| compound | space group | method | result |
|---|---|---|---|
| PtZn8 | I4/mmm | DFT-PBEsol | unit cell volume 249.2 Å³; number of atoms in the cell 18; volume per atom 13.85 Å³ |
| BaYBS4 | C2/m, #12 | SevenNet-0 (machine-learned potential) | unit cell volume 654.8 Å³; number of formula units Z 4 |
| Si | - | DFT-PBE | unit cell volume 163.6 Å³; number of atoms in the cell 8 |
| YScAlN3 | C2/m | DFT-PBE | unit cell volume 279.8 Å³; number of formula units Z 4 |
| orthorhombic PtGe | - | DFT (LDA) | unit cell volume (Z = 4) 128.1 Å³ |
| ScCu2Be | Fm-3m, #225 | DFT-r2SCAN | unit cell volume 213.0 Å³; number of formula units Z 4; volume per atom 13.31 Å³ |
| MgMnO3 | R-3, #148 | r2SCAN+U | unit cell volume (hexagonal axes, Z = 6) 290.1 Å³ |
| Ta2WMoS8 | Cm, #8 | PBE+D3(BJ) | unit cell volume 428.2 Å³; number of formula units Z 2 |
| Fe3Ni2 | I4/mmm, #139 | DFT-r2SCAN | unit cell volume (Z = 2) 113.4 Å³ |
| Sc2SiTe | P63/mmc | DFT-r2SCAN | unit cell volume (Z = 2) 185.4 Å³ |
| Ta2Pt | I4/mcm, #140 | vdW-DF-cx | unit cell volume 208.7 Å³; number of atoms in the cell 12; volume per atom 17.39 Å³ |
| In4PN2Sb | P-4m2, #115 | DFT-r2SCAN | unit cell volume (8 atoms) 176.4 Å³ |